r2SCAN+rVV10 shifted to the HSE06 gap gives Rb<sub>2</sub>CdTiS<sub>4</sub> [Pmmn, No. 59] a photon energy at which the direct absorption coefficient reaches 1 μm⁻¹ of 3.27 eV, a theoretical offset of the absorption onset above the band gap of 0.46 eV, a photon energy at which the direct absorption coefficient reaches 10 μm⁻¹ of 3.55 eV, a direct optical absorption coefficient α at λ = 589 nm of 0.00 per μm and an ideal solar conversion efficiency of a 0.5 micron thick PV cell without phonon-assisted absorption of 2.7 %.
r2SCAN+rVV10 shifted to the HSE06 gap predicts that monoclinic Na3Ba2US6 [C2/m] has a photon energy at which the direct absorption coefficient reaches 1 μm⁻¹ of 3.27 eV, a theoretical offset of the absorption onset above the band gap of 0.50 eV, a photon energy at which the direct absorption coefficient reaches 10 μm⁻¹ of 3.57 eV, a direct optical absorption coefficient α at λ = 589 nm of 0.00 per μm and an ideal solar conversion efficiency of a 0.5 micron thick PV cell without phonon-assisted absorption of 2.9 %.
r2SCAN+rVV10 shifted to the HSE06 gap gives C<sub>13</sub>H<sub>16</sub>BNO<sub>2</sub> [C2/c, No. 15] a photon energy at which the direct absorption coefficient reaches 1 μm⁻¹ of 4.74 eV, a theoretical offset of the absorption onset above the band gap of 0.05 eV, a photon energy at which the direct absorption coefficient reaches 10 μm⁻¹ of 4.79 eV, a direct optical absorption coefficient α at λ = 589 nm of 0.00 per μm and an ideal solar conversion efficiency of a 0.5 micron thick PV cell without phonon-assisted absorption of 0.0 %.
r2SCAN+U+rVV10 shifted to the HSE06 gap gives TlBiVCl<sub>6</sub> [P-31c, No. 163] a photon energy at which the direct absorption coefficient reaches 1 μm⁻¹ of 3.23 eV, a theoretical offset of the absorption onset above the band gap of 0.14 eV, a photon energy at which the direct absorption coefficient reaches 10 μm⁻¹ of 4.98 eV, a direct optical absorption coefficient α at λ = 589 nm of 0.00 per μm and an ideal solar conversion efficiency of a 0.5 micron thick PV cell without phonon-assisted absorption of 2.5 %.
r2SCAN+rVV10 shifted to the HSE06 gap predicts that KCaPuCl<sub>6</sub> [P-31c, No. 163] has a photon energy at which the direct absorption coefficient reaches 1 μm⁻¹ of 6.00 eV, a theoretical offset of the absorption onset above the band gap of 2.32 eV, a photon energy at which the direct absorption coefficient reaches 10 μm⁻¹ of 6.29 eV, a direct optical absorption coefficient α at λ = 589 nm of 0.00 per μm and an ideal solar conversion efficiency of a 0.5 micron thick PV cell without phonon-assisted absorption of 0.0 %.
r2SCAN shifted to the HSE06 gap gives HgZnP2O7 [C2] a photon energy at which the direct absorption coefficient reaches 1 μm⁻¹ of 4.94 eV, a theoretical offset of the absorption onset above the band gap of 1.04 eV, a photon energy at which the direct absorption coefficient reaches 10 μm⁻¹ of 5.49 eV, a direct optical absorption coefficient α at λ = 589 nm of 0.00 per μm and an ideal solar conversion efficiency of a 0.5 micron thick PV cell without phonon-assisted absorption of 0.0 %.
r2SCAN shifted to the HSE06 gap predicts that cadmium chromate [C2/m, No. 12] has a photon energy at which the direct absorption coefficient reaches 1 μm⁻¹ of 3.95 eV, a theoretical offset of the absorption onset above the band gap of 0.19 eV, a photon energy at which the direct absorption coefficient reaches 10 μm⁻¹ of 4.06 eV, a direct optical absorption coefficient α at λ = 589 nm of 0.00 per μm and an ideal solar conversion efficiency of a 0.5 micron thick PV cell without phonon-assisted absorption of 0.1 %.
r2SCAN+U shifted to the HSE06 gap gives MgNiF<sub>6</sub> [R-3, No. 148] a photon energy at which the direct absorption coefficient reaches 1 μm⁻¹ of 4.23 eV, a theoretical offset of the absorption onset above the band gap of 0.06 eV, a photon energy at which the direct absorption coefficient reaches 10 μm⁻¹ of 4.37 eV, a direct optical absorption coefficient α at λ = 589 nm of 0.00 per μm and an ideal solar conversion efficiency of a 0.5 micron thick PV cell without phonon-assisted absorption of 0.0 %.
r2SCAN+rVV10 shifted to the HSE06 gap predicts that C<sub>28</sub>H<sub>30</sub>N<sub>4</sub>NiO<sub>8</sub> [P-1, No. 2] has a photon energy at which the direct absorption coefficient reaches 1 μm⁻¹ of 4.16 eV, a theoretical offset of the absorption onset above the band gap of 0.56 eV, a photon energy at which the direct absorption coefficient reaches 10 μm⁻¹ of 5.30 eV, a direct optical absorption coefficient α at λ = 589 nm of 0.00 per μm and an ideal solar conversion efficiency of a 0.5 micron thick PV cell without phonon-assisted absorption of 0.1 %.
r2SCAN shifted to the HSE06 gap gives double perovskite neodymium magnesium titanate (remark: 4f levels left out) a photon energy at which the direct absorption coefficient reaches 1 μm⁻¹ of 5.15 eV, a theoretical offset of the absorption onset above the band gap of 0.11 eV, a photon energy at which the direct absorption coefficient reaches 10 μm⁻¹ of 5.30 eV, a direct optical absorption coefficient α at λ = 589 nm of 0.00 per μm and an ideal solar conversion efficiency of a 0.5 micron thick PV cell without phonon-assisted absorption of 0.0 %.
r2SCAN+rVV10 shifted to the HSE06 gap gives SrGa<sub>2</sub>Se<sub>2</sub>S<sub>2</sub> [Cccm, No. 66] a photon energy at which the direct absorption coefficient reaches 1 μm⁻¹ of 4.06 eV, a theoretical offset of the absorption onset above the band gap of 0.83 eV, a photon energy at which the direct absorption coefficient reaches 10 μm⁻¹ of 4.21 eV, a direct optical absorption coefficient α at λ = 589 nm of 0.00 per μm and an ideal solar conversion efficiency of a 0.5 micron thick PV cell without phonon-assisted absorption of 0.0 %.
r2SCAN+rVV10 shifted to the HSE06 gap gives molybdenum trioxide [Pc, No. 7] a photon energy at which the direct absorption coefficient reaches 1 μm⁻¹ of 3.79 eV, a theoretical offset of the absorption onset above the band gap of 0.12 eV, a photon energy at which the direct absorption coefficient reaches 10 μm⁻¹ of 4.31 eV, a direct optical absorption coefficient α at λ = 589 nm of 0.00 per μm and an ideal solar conversion efficiency of a 0.5 micron thick PV cell without phonon-assisted absorption of 0.3 %.